First-principles data

Q: What does r²SCAN, harmonic give for Na₂AlRhO₄ (C2/m, #12)?
A: The lowest zone-centre optical mode frequency calculated with r2SCAN (negative if imaginary) is 188 cm-1, the largest vibrational wavenumber at the Brillouin-zone centre (r2SCAN, LO shift omitted) is 608 cm-1, the minimum r2SCAN phonon frequency at cell-doubling zone-boundary points (negative if imaginary) is 87 cm-1, the frequency of the leading phonon instability in r²SCAN (negative, 0 if no mode is unstable) is 0 cm-1, the maximum phonon wavenumber at the r2SCAN level is 710 cm-1 and the average phonon frequency (r2SCAN) is 382 cm-1.

Task: estimate the r²SCAN, harmonic result for SrH(OH) (P4/nmm, #129).
Answer: lowest zone-centre optical mode frequency calculated with r2SCAN (negative if imaginary) 88 cm-1, largest vibrational wavenumber at the Brillouin-zone centre (r2SCAN, LO shift omitted) 3636 cm-1, minimum r2SCAN phonon frequency at cell-doubling zone-boundary points (negative if imaginary) 45 cm-1, frequency of the leading phonon instability in r²SCAN (negative, 0 if no mode is unstable) 0 cm-1, maximum phonon wavenumber at the r2SCAN level 3638 cm-1 and average phonon frequency (r2SCAN) 717 cm-1

Q: What does r²SCAN+rVV10, harmonic give for HfTa2Te6 (C2/m)?
A: The lowest zone-centre optical mode frequency calculated with r2SCAN (negative if imaginary) is 36 cm-1, the largest vibrational wavenumber at the Brillouin-zone centre (r2SCAN, LO shift omitted) is 206 cm-1, the minimum r2SCAN phonon frequency at cell-doubling zone-boundary points (negative if imaginary) is 19 cm-1, the frequency of the leading phonon instability in r²SCAN (negative, 0 if no mode is unstable) is 0 cm-1, the maximum phonon wavenumber at the r2SCAN level is 211 cm-1 and the average phonon frequency (r2SCAN) is 113 cm-1.

Q: What does r²SCAN, harmonic give for CsSi₂O₄(OH) (C2/m, #12)?
A: The lowest zone-centre optical mode frequency calculated with r2SCAN (negative if imaginary) is 36 cm-1, the largest vibrational wavenumber at the Brillouin-zone centre (r2SCAN, LO shift omitted) is 2098 cm-1, the minimum r2SCAN phonon frequency at cell-doubling zone-boundary points (negative if imaginary) is 24 cm-1, the frequency of the leading phonon instability in r²SCAN (negative, 0 if no mode is unstable) is 0 cm-1, the maximum phonon wavenumber at the r2SCAN level is 2268 cm-1 and the average phonon frequency (r2SCAN) is 573 cm-1.

Task: estimate the r²SCAN, harmonic result for Ni2Ge (P21/m).
Answer: lowest zone-centre optical mode frequency calculated with r2SCAN (negative if imaginary) 104 cm-1, largest vibrational wavenumber at the Brillouin-zone centre (r2SCAN, LO shift omitted) 311 cm-1, minimum r2SCAN phonon frequency at cell-doubling zone-boundary points (negative if imaginary) 33 cm-1, frequency of the leading phonon instability in r²SCAN (negative, 0 if no mode is unstable) 0 cm-1, maximum phonon wavenumber at the r2SCAN level 325 cm-1 and average phonon frequency (r2SCAN) 187 cm-1

Q: What does r²SCAN, harmonic give for Zr3Sn (Pm-3m)?
A: The lowest zone-centre optical mode frequency calculated with r2SCAN (negative if imaginary) is 147 cm-1, the largest vibrational wavenumber at the Brillouin-zone centre (r2SCAN, LO shift omitted) is 181 cm-1, the minimum r2SCAN phonon frequency at cell-doubling zone-boundary points (negative if imaginary) is 54 cm-1, the frequency of the leading phonon instability in r²SCAN (negative, 0 if no mode is unstable) is 0 cm-1, the maximum phonon wavenumber at the r2SCAN level is 199 cm-1 and the average phonon frequency (r2SCAN) is 129 cm-1.